[r²SCAN] perovskite ScNdO3: vibrational free energy at 50 K = 60 meV/atom, vibrational free energy at 100 K = 59 meV/atom, vibrational free energy at 200 K = 49 meV/atom, vibrational free energy at 298 K = 32 meV/atom, vibrational free energy at 600 K = -58 meV/atom, vibrational free energy at 1000 K = -234 meV/atom
[r2SCAN+U] MnFe2Sb2P6O24 in R-3, rhombohedral: Sb 5p orbital occupancy per atom = 1.1, barycentre of the filled part of the Sb 5p band referenced to the valence band edge Ev = -7.18 eV, P 3p orbital occupancy per atom = 1.0, barycentre of the filled part of the P 3p band referenced to the valence band edge Ev = -5.42 eV, O 2p orbital occupancy per atom = 5.1, barycentre of the filled part of the O 2p band referenced to the valence band edge Ev = -3.13 eV
[r2SCAN with spin–orbit coupling] K4OIBr in I4mm, tetragonal: energy separation of the spin-split valence bands = 0.00 meV, energy separation of the spin-split conduction bands = 0.00 meV
[r2SCAN shifted to the HSE06 gap with spin–orbit coupling] Be2BiCsCl8 in R-3, rhombohedral: E_onset (direct absorption, α = 1/μm) = 3.40 eV, calculated onset energy in excess of the band gap Eg = 0.02 eV, E_onset (direct absorption, α = 10/μm) = 3.52 eV, direct optical absorption coefficient α at λ = 589 nm = 0.00 per μm, ideal PCE at 0.5 μm absorber thickness (direct transitions only) = 1.7 %
[r²SCAN] Hf3CPN in P-3m1, trigonal: mean Hf Bader volume = 11.9 Å³, mean C Bader volume = 14.2 Å³, mean P Bader volume = 20.7 Å³, mean N Bader volume = 12.8 Å³
[r²SCAN] AgPt5Y6 in Immm, orthorhombic: lightness (L*) = 72, a* value = 2, CIELAB yellow-blue coordinate b* = 16, CIELAB chroma C* = 16
[r2SCAN+rVV10] LaPb2RbCl8 in Pmmm, orthorhombic: effective mass of holes in the b direction = 1.5 m0, hole mass along the a-axis = 1.7 m0, hole eff. mass (c direction) = 2.3 m0
[r2SCAN on a learned potential's paths] ordered Zr0.5Ti0.5N in P4/mmm, tetragonal, N vacancy (V_N) diffusion, path: the easiest: migration barrier Em = 1.44 eV